Calculated properties

La$_2$AlPb in Amm2 by PBEsol => lowest zone-center optical phonon frequency (negative if imaginary) 73.35 cm-1
AcRuOsSi2 in I-4m2 by r2SCAN => orbital-resolved DOS at E$_F$ for Ac 6d (eV⁻¹ per Ac atom) 0.36, orbital-resolved DOS at E$_F$ for Ac 5f (eV⁻¹ per Ac atom) 0.076, orbital-resolved DOS at E$_F$ for Ru 4d (eV⁻¹ per Ru atom) 0.36, orbital-resolved DOS at E$_F$ for Os 5d (eV⁻¹ per Os atom) 0.37, orbital-resolved DOS at E$_F$ for Si 3p (eV⁻¹ per Si atom) 0.13